Simulation summary

We ran r2SCAN with HSE06 band edges on a Cl dopant on a Se site in BiCoSe (#198) (Δμ at the growth limit of lowest defect ΔH<sub>f</sub>) and found that its formation energy with Fermi level in mid gap is 1.01 eV.